* Mg2Cu2Al3 (space group C2/m): r²SCAN (remark: metallic, and in good metals electrons carry most of the heat) Pugh's ratio B/G 1.66, longitudinal speed of sound 6.37 km/s, v_t 3.68 km/s, mean acoustic wave velocity 4.09 km/s, Debye characteristic temperature 481 K, minimum lattice thermal conductivity 1.2 W m-1 K-1
* Sc2CSb(10-10) surface (space group P6_3/mmc, hexagonal): r²SCAN vacuum work function 3.71 eV